First-principles data

As₄Ca₃Ga₂ in Pnnm; HSE06+SOC; undoped Seebeck coefficient with scattering by density of states (600 K) -394 μV/K; undoped Seebeck coefficient with scattering by density of states (900 K) -210 μV/K